DFT results

Task: estimate the MACE-MPA-0 (machine-learned potential) result for hexagonal titanium indium oxide Ti₂InO (P6₃/mmc).
Answer: conventional cell volume 115.9 Å³, number of formula units Z 2 and volume per atom 14.49 Å³

Q: What does BEEF-vdW give for monoclinic ZrTaTiWC₄ (Cm)?
A: The conventional cell volume (Z = 2) is 178.6 Å³.

Task: estimate the LAK result for ilmenite-type LiNbO3 (R-3).
Answer: cell volume V (hexagonal axes, Z = 6) 345.8 Å³

Q: What does PET-OMAD-S (machine-learned potential) give for YRu2CP (Cmcm)?
A: The unit-cell volume (20 atoms) is 284.6 Å³.

Task: estimate the DFT (PBEsol) result for hexagonal intermetallic BaBi (P6̄m2).
Answer: unit cell volume (4 atoms) 176.3 Å³

Task: estimate the vdW-DF3-opt2 result for cubic intermetallic CeIn₃ (Pm3̄m).
Answer: volume of the conventional unit cell 101.8 Å³ and number of atoms in the cell 4

Q: What does r²SCAN+U give for monoclinic strontium nickel oxide SrNi₂O₄ (P2₁/m)?
A: The cell volume V is 336.6 Å³ and the number of formula units Z is 4.

Q: What does r2SCAN meta-GGA give for tetragonal calcium nickel germanide CaNi₂Ge₂ (I4/mmm)?
A: The cell volume V (Z = 2) is 163.6 Å³.

Task: estimate the DFT (PBEsol) result for tetragonal intermetallic RuPt (P4/mmm).
Answer: volume of the unit cell 28.26 Å³ and number of atoms in the cell 2

Task: estimate the r2SCAN meta-GGA result for orthorhombic cadmium mercury magnesium selenide Cd₂HgMgSe₄ (Pmm2).
Answer: conventional cell volume (8 atoms) 226.7 Å³

Task: estimate the r2SCAN meta-GGA result for CeAgNSe (P4/nmm).
Answer: unit-cell volume (Z = 2) 151.6 Å³ and volume per atom 18.95 Å³

Q: What does PET-OMAD-S (machine-learned potential) give for triclinic intermetallic BaCaSn (P1̄)?
A: The cell volume is 223.5 Å³ and the number of atoms in the cell is 6.